Computed values

TaNb3N4 [P21/m], at 12 GPa | r2SCAN meta-GGA (remark: doubtful: the cell's symmetry or starting geometry may have kept it from a lower structure) | first-shell N bond distance (max.): 2.297 angstrom | (V − V_0)/V_0: -3.905 %